Calculated properties

- AgCuCdGeSe4 (I-4): r²SCAN with spin–orbit coupling (remark: The undoped crystal's own electrons and holes change the coefficient by 10 μV/K or more up to 10¹⁸ per cm³ at 300 K, up to 10¹⁹ at 600 K and up to 10²⁰ at 900 K, and the second set's often at heavier doping and lower temperature too. Those values, of which some even have their sign reversed, hang on the gap, and on giving electrons and holes the same relaxation time. r2SCAN usually makes a gap too narrow. HSE06 gives these bands a gap of 0.76 eV) relaxation-time-normalized electrical conductivity of the undoped crystal at 300 K 0.10 ×10¹⁸ per Ω m s, relaxation-time-normalized electrical conductivity of the undoped crystal at 600 K 0.74 ×10¹⁸ per Ω m s, relaxation-time-normalized electrical conductivity of the undoped crystal at 900 K 1.9 ×10¹⁸ per Ω m s
- Bi2(SeO3)3 (P21/c), (10-1)-oriented surface, terminated by O over O and 2 Se: DFT (r2SCAN) outward relaxation of surface O atoms relative to the slab center 0.00 Å
- vacancy-ordered double perovskite Cs2TeBr6: r²SCAN+rVV10 shifted to the HSE06 gap direct contribution to the absorption coefficient at 589 nm 0.00 per μm, ideal solar cell efficiency η (thickness L = 0.5 μm, direct absorption) 6.1 %
- calcium iridium phosphide CaIr2P2 (P3221), (0001)-oriented surface, terminated by P over CaIr, from the bulk band edges: DFT (r2SCAN) CBM depth below vacuum 3.65 eV
- TlGeSbO4 (P21/m): hybrid DFT (HSE06) calculated bandgap energy 3.77 eV
- CaMgSbI, nanosheet, 180°-twisted bilayer, I-on-I stacking: PET-OMat-S+D3(BJ) (machine-learned potential) binding energy per unit area between the two layers 0.129 J/m²
- V-Ru compound V2Ru3 (I4/mmm): DFT (r2SCAN) absorptive part of the interband relative permittivity at 0.5 eV 63, absorptive part of the interband relative permittivity at 0.75 eV 82, absorptive part of the interband relative permittivity at 1 eV 77, absorptive part of the interband relative permittivity at 1.25 eV 54, absorptive part of the interband relative permittivity at 1.5 eV 47, absorptive part of the interband relative permittivity at 2 eV 52
- rubidium vanadium chloride RbVCl6 (F-43m): EV93 (remark: doubtful) hole eff. mass (directional harmonic avg.) 2.459 m_e
- NbMoCdC (P-3m1): MS0 DOS within ~0.2 eV of EF 0.558 states/eV per atom
- barium platinum selenide Ba5PtSe4 (I4/mmm): r²SCAN with spin–orbit coupling (remark: The undoped crystal's own electrons and holes change the coefficient by 10 μV/K or more up to 10¹⁸ per cm³ at 900 K, and the second set's often at heavier doping and lower temperature too. Those values hang on the gap, and on giving electrons and holes the same relaxation time. r2SCAN usually makes a gap too narrow) Seebeck coefficient Sa of the undoped material at 900 K -677 uV/K
- lanthanum orthoferrite (LaFeO3): r²SCAN+U weak magnetisation μ0M 6.5 mT
- zinc telluride ZnTe, Ta on the Zn site: hybrid DFT (HSE06) zero-phonon energy for hole capture at a centre of charge 0 1.68 eV, dFC (hole capture, initial charge state 0) 0.24 eV, mean phonon energy Eph for capture of a hole by the 0 charge state 16 meV, lower bound to the Huang-Rhys S factor for hole capture at a centre in charge state 0 15.3, classical energy barrier for hole capture by multiphonon emission at charge 0 2.16 eV, emission maximum assuming radiative hole capture by a center of charge 0 1.44 eV